Crystal	Space group	Case	Theory	Remark	Result
SrCoP	P213	-	DFT-r2SCAN	-	volume 19 Å³ per atom
MgFe2Br8	C2/m	-	r2SCAN+U+rVV10	Some of its fitted couplings may be false, so none of these values can be relied on	Neel temperature 27 K; mean field temperature 47 K; Curie Weiss temperature -73 K
BaPtCuZn	R3m	-	DFT-r2SCAN	-	permittivity at 633 nm (ε1) -5.3; permittivity at 633 nm (ε2) 11
CoPdPt2N	P4/mmm	on the lattice of CoPdNi2N	r2SCAN+SOC	-	density of states within about 0.2 eV of the Fermi level 0.696 states/eV per atom; largest spin moment on one atom 1.735 μB; largest orbital moment on one atom, in size 0.057 μB
MgSnHg2S4	I-42m	-	HISS	-	lowest optical phonon at the zone centre (negative if imaginary) 26.31 cm⁻¹
K3LiNiO4	C2/c	-	r2SCAN+U	-	energy of formation -1.4 eV per atom
CaTc2O8	P-3m1	-	DFT (LDA)	-	lowest optical phonon at the zone centre (negative if imaginary) 49.42 cm⁻¹
SbO(AsO4)	C2/c	n-type carriers	r2SCAN + spin-orbit coupling	-	Seebeck coefficient at 600 K (doping 1e+18 per cm³) -478 μV/K; Seebeck coefficient at 600 K (doping 1e+19 per cm³) -283 μV/K; Seebeck coefficient at 600 K (doping 1e+20 per cm³) -114 μV/K